Sn3TiS7Se (R3m, #160), iodine at the sulfur position (IS) (site 3 of 3), 1 out of 14 by DFT (PBEsol) -> substitutional energy -0.10 eV
CuHfNS (R-3m), I substituting for S, 1 in 8 by optB86b-vdW (remark: doubtful: it includes the strain energy of another functional's geometry) -> substitutional energy 1.89 eV
Al2SrP2 (P63/mmc, #194), lead at the aluminum position (PbAl), 1 out of 12 by DFT-LDA (remark: doubtful: it includes the strain energy of another functional's geometry) -> substitutional energy 1.45 eV
hexagonal iron germanide, rhenium at the germanium position (ReGe) (site 2 of 2), 1 out of 18 by HSE06 hybrid DFT (remark: doubtful: it includes the strain energy of another functional's geometry) -> substitutional energy 1.91 eV
SnPtY (P31m, #157), tantalum at the yttrium position (TaY), 1 out of 9 by PET-MAD-S 1.6 (machine-learned potential) -> substitutional energy 2.74 eV
Zr2PS2 (R-3m, #166), iodine at the sulfur position (IS), 1 out of 14 by r²SCAN+D3(BJ) -> substitutional energy 0.57 eV
PtTaS2Se2 (P3m1, #156), niobium at the tantalum position (NbTa), 1 out of 4 by rVV10 -> substitutional energy -0.15 eV
Sn4In3AgBa2 (C222, #21), aluminum at the tin position (AlSn) (site 1 of 3), 1 out of 12 by PET-MAD-S 1.6 (machine-learned potential) -> substitutional energy 0.12 eV
Ti8CN4 (P-4m2), Nb substituting for Ti (site 4 of 4), 1 in 16 by MACE-MPA-0 (machine-learned potential) -> substitutional energy 0.57 eV
AgCNS (Pnnm, #58), selenium at the nitrogen position (SeN), 1 out of 8 by DFT (PBEsol) -> substitutional energy 2.00 eV
MoNb3 (Fm-3m, #225), manganese at the molybdenum position (MnMo), 1 out of 8 by r2SCAN meta-GGA -> substitutional energy 0.72 eV
ruthenium metal (Ru), vanadium substitutional, 1 out of 36 by DFT (PBEsol) -> substitutional energy -0.57 eV
β′-MoO3 (P21/c), Te substituting for Mo (site 1 of 2), 1 in 8 by HSE06 hybrid DFT (remark: doubtful: the cell isn't fully relaxed) -> substitutional energy 5.05 eV
SnIn3 (P4/mmm, #123), gallium at the tin position (GaSn), 1 out of 8 by r2SCAN meta-GGA (remark: doubtful) -> substitutional energy -0.03 eV
Co12Y2P7 (P-6, #174), tantalum at the yttrium position (TaY) (15-fold site), 1 out of 4 by DFT (PBEsol) -> substitutional energy 1.79 eV
In2Sc3Y3N8 (P2/m, #10), sulfur at the nitrogen position (SN) (next to 1 In, 2 Sc and 3 Y), 1 out of 16 by SCAN+rVV10 (remark: doubtful: it includes the strain energy of another functional's geometry) -> substitutional energy 0.94 eV
ZnRuCa (C2/m, #12), zirconium at the calcium position (ZrCa), 1 out of 12 by r²SCAN+SOC (remark: doubtful: it includes the strain energy of another functional's geometry) -> substitutional energy -0.15 eV
Co9Mg2Ca (C2/m, #12), silver at the magnesium position (AgMg), 1 out of 6 by DFT (PBEsol) -> substitutional energy 0.77 eV
Al3PAs2 (Pm, #6), tellurium at the phosphorus position (TeP) (site 1 of 2), 1 out of 8 by DFT (PBEsol) (remark: doubtful: the k-mesh, or the interpolation on it, may be too coarse) -> substitutional energy 1.17 eV
MnNiCu2 (I4/mmm), Fe substituting for Mn, 1 in 9 by r2SCAN meta-GGA -> substitutional energy 0.54 eV
KAs2 (C2/m, #12), strontium at the potassium position (SrK), 1 out of 12 by SOGGA (remark: doubtful: it includes the strain energy of another functional's geometry) -> substitutional energy -0.20 eV
SrV3O7 (Pmmn), Bi substituting for V (9-fold site), 1 in 12 by r²SCAN+rVV10 (remark: doubtful: the cell's symmetry or starting geometry may have kept it from a lower structure) -> substitutional energy 5.11 eV
chalcopyrite copper aluminum sulfide, tellurium at the aluminum position (TeAl), 1 out of 8 by mBEEF (remark: doubtful: it includes the strain energy of another functional's geometry) -> substitutional energy 5.12 eV
4H-tin(IV) sulfide, cadmium at the tin position (CdSn), 1 out of 18 by r²SCAN+rVV10 -> substitutional energy 2.19 eV